Calculated properties

## tetragonal TaMnPt<sub>2</sub> (space group I4/mmm)
DFT (r2SCAN) results
E<sub>f</sub>: -0.69 eV per atom